compound, symmetry, theory, remark, magnetic moment [μB per formula unit]
Hf15MoO32, "Cm, no. 8", r2SCAN meta-GGA, the magnetic order is undecided, 2.00
Fe4NiIr7, "P-3m1, no. 164", r2SCAN meta-GGA, -, 1.13
CeCdSn2, "P4/mmm, no. 123", r2SCAN meta-GGA, -, 0.00
HfTiSiS2, P4/nmm, r2SCAN meta-GGA, the magnetic order is undecided, 0.00
Fe4O5, "I4/m, no. 87", r2SCAN+U, -, 0.00
Sr2ZnCuO4, "Amm2, no. 38", BEEF-vdW, another spin order may be lower, 0.99
VTi3S4Te4, "P3m1, no. 156", r2SCAN+rVV10, another spin order may be lower, 1.24
Dy3Er2S6, "C2/m, no. 12", r2SCAN meta-GGA, 4f moments left out, 0.00